First-principles data

Zn3P2 [Ia-3] (temperature: 300) was studied in Boltzmann equation in r²SCAN, where its ⟨Γ/ω⟩ (phonon BTE, r2SCAN, 300 K) equals 8.10 %.
Within Boltzmann equation in r²SCAN+rVV10, CsBi5S8 [C2/m] is found to have a ⟨Γ/ω⟩ (phonon BTE, r2SCAN, 300 K) of 8.59 %.
K3NaMg2Si2O8 [Pca21] was studied in Boltzmann equation in r²SCAN+rVV10, where its ⟨Γ/ω⟩ (phonon BTE, r2SCAN, 300 K) equals 8.50 %.